compound  space group  system  theory  result
ordered AgGaTe0.5Se1.5  C2, no. 5  H interstitial  r²SCAN+rVV10 with HSE06 band edges  (+/-) defect level above the top of the valence band 0.99 eV; (+/-) defect level below the bottom of the conduction band 0.37 eV
ZnLuAlTe4  I-4  -  AM05  direction-averaged hole mass mh (harmonic mean) 1.587 mₑ
Zn3Ta2O8  C2/c, no. 15  -  DFT-r2SCAN  E_coh (SOC) 5.68 eV/atom
ScV2N2  Immm, no. 71  -  PBEsol+DMFT  calculated bandgap 0.00 eV
Y5Pd4In  P4/mmm, no. 123  -  DFT-r2SCAN  Re(ε) at 633 nm -2.5; dielectric loss factor ε″ at 633 nm wavelength 11
ordered Mg0.5Zn0.5Be2N2  P2/m, no. 10  -  r²SCANh  net magnetic moment μ 0.00 Bohr magnetons per atom
Ba2RhNbO6  Fm-3m  -  DFT-r2SCAN  E_f -2.67 eV/atom
Ni3CoTe8  C2/m, no. 12  -  r²SCAN+rVV10  net magnetic moment μ 0.00 Bohr magnetons per atom
thortveitite-type indium disilicate  -  In vacancy defect  r²SCAN with HSE06 band edges  ZPL position for electron capture by a center of charge -2 1.61 eV; structural relaxation energy after a defect of charge -2 captures an electron 1.25 eV; mean phonon energy Eph for capture of an electron by the -2 charge state 74 meV; HR factor S, lower limit (e⁻ capture, charge state -2) 16.9; classical nonradiative multiphonon (NMP) barrier for electron capture in charge state -2 0.03 eV
Na4LiOsO6  C2/m, no. 12  -  DFT-r2SCAN  mh* along b 6.5 mₑ; hole effective mass at 8° from the a* axis 8.6 mₑ; hole effective mass mh* at 8° from [001] 32 mₑ
SrYAgS3  C2/m, no. 12  holes  HSE06 + spin-orbit coupling  max. power factor/τ (T = 300 K) 6.8 ×10¹⁰ W/(m K² s); max. power factor/τ (T = 600 K) 12 ×10¹⁰ W/(m K² s); max. power factor/τ (T = 900 K) 16 ×10¹⁰ W/(m K² s)
Ti2MnCoRh2Ga2(1 0 1) slab  P-4m2, no. 115  top layer 2 Ti, then 2 Rh and, on the other side, top layer MnCo, then 2 Ga  DFT-r2SCAN  mean surface excess energy per unit area 2.12 J m⁻²; directionally averaged mean tensile surface stress f 1.5 N/m